Simulation summary

| compound | symmetry | system | method | remark | result |
|---|---|---|---|---|---|
| BaLu<sub>2</sub>S<sub>4</sub> | #62 | calculated at 300 K | DFT-r2SCAN | - | phonon thermal conductivity in the a direction inside one 100 nm grain 1.7 W/mK; phonon thermal conductivity in the b direction inside one 100 nm grain 3.5 W/mK; lattice thermal conductivity κ<sub>L</sub> of an individual 100 nm crystallite along the c axis 1.8 W/mK |
| Ba<sub>4</sub>Co<sub>3</sub>NbO<sub>12</sub> | #1 | - | r2SCAN+U | - | electron eff. mass (12° off the (100) normal) 43 m0 |
| Y2NiGe6 | Amm2 | - | DFT-r2SCAN | - | partial DOS of Y 4d states at E<sub>F</sub> per eV and Y atom 0.30; partial DOS of Ni 3d states at E<sub>F</sub> per eV and Ni atom 0.22; partial DOS of Ge 4s states at E<sub>F</sub> per eV and Ge atom 0.024; partial DOS of Ge 4p states at E<sub>F</sub> per eV and Ge atom 0.16 |
| Ag<sub>6</sub>Ba<sub>4</sub>F<sub>19</sub> | #197 | - | DFT-HSE06 | - | maximum absolute local magnetic moment on Ag (atomic-sphere integration) 0.52 μB; maximum absolute local magnetic moment on F (atomic-sphere integration) 0.13 μB |
| As<sub>2</sub>GeSr<sub>5</sub> | #62 | - | DFT-r2SCAN | - | theoretical direct band gap 0.35 eV |
| ordered Sn<sub>0.5</sub>Ge<sub>0.5</sub> | #115 | Sb<sub>Ge</sub> (next to 2 Ge and 2 Sn), substituted fraction x = 1/16 | r2SCAN+rVV10+SOC | doubtful: it includes the strain energy of another functional's geometry | energy of substitution 0.27 eV |
| Zn3S2Te | I-4m2 | - | TASK | doubtful | m<sub>h</sub>* (harmonic average over directions) 0.382 m0 |
| BI<sub>3</sub> | #176 | - | r2SCAN+rVV10 | - | F<sub>vib</sub> including zero-point energy at 50 K 33 meV/atom; F<sub>vib</sub> including zero-point energy at 100 K 23 meV/atom; F<sub>vib</sub> including zero-point energy at 200 K -10 meV/atom; F<sub>vib</sub> including zero-point energy at 298 K -53 meV/atom; F<sub>vib</sub> including zero-point energy at 600 K -225 meV/atom; F<sub>vib</sub> including zero-point energy at 1000 K -511 meV/atom |